r2SCAN+rVV10 gives MgS2O6F2 (space group P-3) an isochoric heat capacity (50 K) of 37 J/(mol K), an isochoric heat capacity (100 K) of 81 J/(mol K), an isochoric heat capacity (200 K) of 139 J/(mol K), an isochoric heat capacity (298 K) of 176 J/(mol K), an isochoric heat capacity (600 K) of 232 J/(mol K) and an isochoric heat capacity (1000 K) of 256 J/(mol K).

r2SCAN gives Mn2FeCuN (space group P4/mmm) an energy above hull of 102 meV/atom, a cohesive energy of 4.17 eV/atom, a states at Fermi level of 0.46 per eV per atom, an unenhanced Sommerfeld coefficient of 5.35 mJ/(mol K²) and a density of 6.92 g/cm³.

r2SCAN+rVV10 predicts that Ca2Bi (space group I4/mmm) has a vibrational entropy (50 K) of 19.5 J/(mol K), a vibrational entropy (100 K) of 51.6 J/(mol K), a vibrational entropy (200 K) of 96.3 J/(mol K), a vibrational entropy (298 K) of 124.8 J/(mol K), a vibrational entropy (600 K) of 176.1 J/(mol K) and a vibrational entropy (1000 K) of 214.2 J/(mol K).

PBEsol+DMFT predicts that Ta2VWN4 (space group P3m1) (-1.2% biaxial strain in the (0001) plane) has an electronic heat capacity coefficient γ of 4.808 mJ/(mol K²).

r2SCAN predicts that magnesium scandium nitride (MgSc$_3$N) (space group Pm$\bar{3}$m, No. 221) has a lowest optical phonon at the zone centre (negative if imaginary) of 192.0 cm⁻¹, a mean linear thermal expansion coefficient at 300 K of 8.199 10⁻⁶/K, a mean Grüneisen parameter at 300 K of 1.182, a heat capacity at constant pressure at 300 K of 112.85 J/(mol K) and an entropy at 298.15 K of 121.35 J/(mol K).

r2SCAN predicts that the Pt-Ag compound Pt$_7$Ag$_6$ (space group R$\bar{3}$m, No. 166) has an energy above hull of 66 meV/atom, a cohesive energy of 4.39 eV/atom, a states at Fermi level of 0.47 per eV per atom, an unenhanced Sommerfeld coefficient of 14.4 mJ/(mol K²), a density of 15.07 g/cm³ and a formation energy with spin-orbit coupling of 0.008 eV/atom.

PBEsol+DMFT predicts that titanium vanadium molybdenum nitride (TiVMo$_2$N$_4$) (space group P3m1, No. 156) has an electronic heat capacity coefficient γ of 14.344 mJ/(mol K²).

r2SCAN gives vanadium rhodium platinum hydride (V$_2$RhPtH) (space group P4/mmm, No. 123) an energy above hull of 12 meV/atom, a cohesive energy of 5.03 eV/atom, a states at Fermi level of 0.49 per eV per atom, an unenhanced Sommerfeld coefficient of 5.75 mJ/(mol K²), a density of 11.64 g/cm³ and a formation energy with spin-orbit coupling of -0.472 eV/atom.

r2SCAN+rVV10 gives La$_3$SeS$_2$ (space group Immm, No. 71) an energy above hull of 11 meV/atom, a cohesive energy of 5.98 eV/atom, a states at Fermi level of 0.59 per eV per atom, an unenhanced Sommerfeld coefficient of 8.34 mJ/(mol K²) and a density of 5.92 g/cm³.

r2SCAN+rVV10 gives IGZO glass (Zn:Ga:In = 41:32:27) (remark: a learned potential made the glass) a vibrational entropy at 300 K of 2.66 k_B per atom and a zero-point energy of 62.6 meV/atom.

r2SCAN predicts that rhodium platinum zinc germanide (RhPtZn$_4$Ge$_2$) (space group P$\bar{6}$m2, No. 187) has an energy above hull of 71 meV/atom, a cohesive energy of 3.40 eV/atom, a states at Fermi level of 0.19 per eV per atom, an unenhanced Sommerfeld coefficient of 3.52 mJ/(mol K²), a density of 9.44 g/cm³ and a formation energy with spin-orbit coupling of -0.302 eV/atom.

r2SCAN predicts that Y6GeS5 (space group C2/m) has an energy above hull of 2 meV/atom, a cohesive energy of 5.73 eV/atom, a states at Fermi level of 0.35 per eV per atom, an unenhanced Sommerfeld coefficient of 10.0 mJ/(mol K²) and a density of 4.84 g/cm³.